[PBE] Ti (Fm-3m): cell volume V (4 atoms) = 69.32 Å³
[r²SCAN] KNbS3 (Pm-3m): unit cell volume = 114.4 Å³, number of atoms in the cell = 5
[LDA] TlAsF6 (R-3): cell volume (hexagonal axes, Z = 3) = 322.7 Å³
[PET-OMat-S+D3(BJ) (machine-learned potential)] Sn3S2Se4 (C2/m): unit cell volume (18 atoms) = 446.5 Å³